Calculated properties

| Compound | Method | Remark | Electron injection barrier [eV] | Hole injection barrier [eV] |
|---|---|---|---|---|
| film of tetragonal NbP(001) on monoclinic HfZrO4(001) [ferroelectric hafnia (100)] | r2SCAN+rVV10 with HSE06 band edges | this method failed a lab check: a barrier's change between two metals on one substrate | 1.80 | 3.92 |